Calculated properties

Formula & Space group & Case & Theory & Result \\
\hline
Al$_3$PtSc$_3$Ge$_2$(11$\bar{2}$0) surface & P$\bar{6}$2m, #189 & Al-terminated, with 2 Sc beneath & DFT (r2SCAN) & work function 3.2 eV \\
TlBa6I5 & C2/m & - & r2SCAN+rVV10 & theoretical band gap with spin-orbit coupling 0.00 eV \\
Rh$_2$GeP & P2$_1$/c, #14 & - & DFT (r2SCAN) & colour CIELAB (L*) 77; colour CIELAB (a*) -1; colour CIELAB (b*) 3; colour CIELAB (C*) 3 \\
Ir3Ni4 & I4/mmm & - & DFT (r2SCAN) & density of states within about 0.4 eV of the Fermi level 1.409 states/eV per atom \\